Within r2SCAN, rock salt FeN (remark: not the ground state) is found to have a net magnetic moment of 3.38 μB/formula unit.

Within r2SCAN, Pd3Pt4Ag2 [P3m1] is found to have a total magnetic moment per formula unit of 0.01 μB.

monoclinic Sr2Mn(PO4)(P2O7) [P21/c] was studied in r2SCAN+U (remark: the magnetic order is undecided), where its magnetic moment per formula unit equals 4.00 μB.

Within r2SCAN, hexagonal Mo4N3 [P63/mmc] is found to have a total magnetic moment of 0.00 μB/formula unit.

Within r2SCAN, rhombohedral MnIr2In4 [R-3m] (remark: not the ground state) is found to have a magnetic moment of 3.59 μB per formula unit.

Within WC, cubic Sr2AlFeO6 [Fm-3m] (remark: not the ground state) is found to have a net moment of 3.01 μB per formula unit.

monoclinic FeV2Se4 [C2/m] was studied in r2SCAN, where its magnetic moment per formula unit equals 0.00 μB.

Within HSE06, Li6O2Te [Pbam] is found to have a magnetic moment of 0.00 μB per formula unit.

NiIn8Te6 [Fm-3m] was studied in r2SCAN, where its magnetic moment equals 0.00 μB/formula unit.

SrTi2HfO6 [R32] was studied in HSE06 (remark: another spin order may be lower), where its total spin moment equals 2.0 μB/formula unit.

trigonal In2Fe2STe3 [P3m1] was studied in r2SCAN (remark: another spin order may be lower), where its magnetic moment equals 6.0 μB/formula unit.

orthorhombic NaAg3O2 [Ibam] was studied in r2SCAN, where its magnetic moment per formula unit equals 0.00 μB.

KCu3VS4 [P-43m] was studied in SCAN (remark: another spin order may be lower), where its net magnetic moment equals 1.00 μB per formula unit.

orthorhombic ScCoP [Pnma] was studied in r2SCAN, where its magnetic moment equals 0.88 μB per formula unit.

Within r2SCAN, V4CrAl3 [Pmmn] is found to have a net moment per formula unit of 0.00 μB.

VNiPt [Imm2] was studied in r2SCAN, where its magnetic moment per formula unit equals 0.00 μB.

Within r2SCAN, tetragonal LiPt2Al [P4/mmm] is found to have a net moment of 0.00 μB per formula unit.

triclinic TaS3 [P-1] was studied in r2SCAN+rVV10, where its total spin moment equals 0.00 μB per formula unit.

trigonal Ca5Au4Te3 [P-3m1] was studied in r2SCAN+rVV10, where its total magnetic moment per formula unit equals 0.00 μB.

Within r2SCAN, monoclinic LiSc2O3 [C2/m] is found to have a total spin moment per formula unit of 0.00 μB.

hexagonal YTa7O19 [P-6c2] was studied in HSE06, where its total magnetic moment equals 0.00 μB per formula unit.

orthorhombic ZnBeO2 [Pna21] was studied in r2SCAN, where its magnetic moment equals 0.00 μB per formula unit.

orthorhombic Mn2RuAl5 [Imm2] was studied in PBEsol (remark: another spin order may be lower), where its magnetic moment equals 2.54 μB/formula unit.

hexagonal Zr2Se [P63/mmc] was studied in r2SCAN+rVV10, where its net moment equals 0.00 μB per formula unit.